Simulation summary

crystal, space group, method, result
KHBr2, "I4/mcm, no. 140", PBEsol, unit cell volume 433.7 Å³; number of formula units Z 4; volume per atom 27.11 Å³
La3Zn2In intermetallic, "P4/mmm, no. 123", r²SCAN, conventional cell volume (Z = 1) 167.6 Å³
Tb(HSeO3)(SeO3)·2H2O, "P2_12_12_1, no. 19", r²SCAN+rVV10, unit cell volume (64 atoms) 721.3 Å³; volume per atom 11.27 Å³
Pt2BeGa intermetallic, "Fm-3m, no. 225", SevenNet-0 (machine-learned potential), unit cell volume (Z = 4) 215.3 Å³
cobalt boride (Co2B3), "P6_3/mmc, no. 194", HSE03, cell volume 77.73 Å³; number of formula units Z 2
YScIr2 intermetallic, "Fm-3m, no. 225", r²SCAN, conventional cell volume (16 atoms) 292.5 Å³
thorium cobalt silicide (ThCoSi), "I4_1md, no. 109", r²SCAN+rVV10, unit cell volume (Z = 4) 229.3 Å³
GeBi3SbS7, "P3m1, no. 156", LDA, unit cell volume 278.0 Å³; number of atoms in the cell 12
cadmium tin sulfide (CdSnS2), "R-3m, no. 166", PBE, conventional cell volume (hexagonal axes) 278.2 Å³; number of formula units Z 3
copper(I) nitride (Cu3N), "Pm-3m, no. 221", optB86b-vdW, volume of the conventional unit cell 55.00 Å³; number of formula units Z 1; volume per atom 13.75 Å³
KB2F7, C2, r²SCAN+rVV10, unit cell volume (Z = 2) 251.0 Å³
Mg2Ni2Ge, Immm, r²SCAN, volume of the unit cell (Z = 2) 151.0 Å³
ScCo3B2, P6/mmm, r²SCAN, volume of the conventional unit cell 60.54 Å³; number of formula units Z 1; volume per atom 10.09 Å³
silver cadmium indium sulfide (AgCd2InS4), "Pmn2_1, no. 31", HSE06+D3, conventional cell volume (Z = 2) 386.4 Å³
mercury molybdenum telluride (HgMoTe2), "P6_3/mmc, no. 194", r²SCAN+rVV10, unit cell volume 215.4 Å³; number of atoms in the cell 8
cubic aluminum antimonide, -, MACE-MPA-0 (machine-learned potential), cell volume V (8 atoms) 239.3 Å³
Hf3C2N, "P-3m1, no. 164", r²SCAN+rVV10, cell volume 72.84 Å³; number of formula units Z 1; volume per atom 12.14 Å³
NbNi3 intermetallic, "Pm-3m, no. 221", MS1, volume of the conventional unit cell 48.12 Å³; number of formula units Z 1
Ir3Co4, R-3m, r²SCAN+rVV10, "cell volume V (hexagonal axes, 21 atoms) 262.2 Å³"
lanthanum zinc cadmium silicide (La6Zn4CdSi), "Cmmm, no. 65", PBEsol, unit cell volume (Z = 2) 614.3 Å³; volume per atom 25.59 Å³
lutetium indium vanadium oxide (Lu15InV16O64), "I-4m2, no. 119", r²SCAN, unit cell volume 2440 Å³; number of formula units Z 2
Cs3H2F, I4/mmm, PBEsol, volume of the unit cell 343.2 Å³; number of formula units Z 2; volume per atom 28.60 Å³
ordered CaAl1.5Ga0.5B2O7, "R3, no. 146", r²SCAN, "volume of the conventional unit cell (hexagonal axes, 72 atoms) 955.1 Å³"
double perovskite calcium orthotellurate, -, r²SCAN, unit-cell volume 259.6 Å³; number of atoms in the cell 20
Li2TlICl2, "I-42m, no. 121", HSE06, volume of the unit cell (24 atoms) 658.5 Å³
SrSiO3, Pna21, r²SCAN, cell volume V 284.4 Å³; number of atoms in the cell 20
lutetium ruthenium hydride (LuRuH), "P4/mmm, no. 123", r²SCAN+rVV10, volume of the unit cell 39.27 Å³; number of atoms in the cell 3
LaGdH2I4, "P-6m2, no. 187", r²SCAN+rVV10, conventional cell volume 227.8 Å³; number of formula units Z 1
SrCaAuAg intermetallic, "F-43m, no. 216", PBEsol, unit-cell volume 405.7 Å³; number of formula units Z 4
MoRh intermetallic, "P4/mmm, no. 123", r²SCAN+SOC, volume of the unit cell (Z = 1) 28.97 Å³
LuAgGa2 intermetallic, "Cmcm, no. 63", r²SCAN, conventional cell volume (16 atoms) 297.6 Å³; volume per atom 18.60 Å³
lithium silver fluoride (Li2AgF6), "P2_1/c, no. 14", r²SCAN, volume of the unit cell 207.9 Å³; number of formula units Z 2